Compound	Space group	Method	Highest polar LO phonon frequency [cm^-1]
MnP2O8	#15	r2SCAN+U and HSE06	1257
Nb2FeNiSn2	#122	r2SCAN meta-GGA	323
monolithium phosphate	#33	r2SCAN meta-GGA	3289
SrH4P2O6	#2	r2SCAN and r2SCAN+rVV10	3303